Computed values

formula	symmetry	method	resistivity times mean free path along worst axis [×10⁻¹⁶ Ω m²]	spin polarisation of current [%]
TiHfSc	P-6m2, #187	r2SCAN	18.5	-46